{"formula": "orthorhombic AgAlCu", "sg": "#40", "xc": "PET-MAD-S 1.6 (machine-learned potential)", "lowest zone-centre optic mode frequency (negative when imaginary) [cm^-1]": 81.22}
{"formula": "tetragonal MgNbO6Ru", "sg": "#102", "xc": "r2SCAN", "main component V_zz of the EFG tensor at Mg [×10²¹ V/m²]": 0.39, "Mg-site field-gradient asymmetry parameter": 0.75, "magnitude of the Mg quadrupole coupling constant [MHz]": 1.89, "highest NQR transition frequency for Mg [MHz]": 0.521, "main component V_zz of the EFG tensor at Ru [×10²¹ V/m²]": 1.53, "Ru-site field-gradient asymmetry parameter": 0.76}